Q: What does r2SCAN meta-GGA give for Pt8CuAg [P4/m]?
A: The cell volume V is 151.1 Å³ and the number of formula units Z is 1.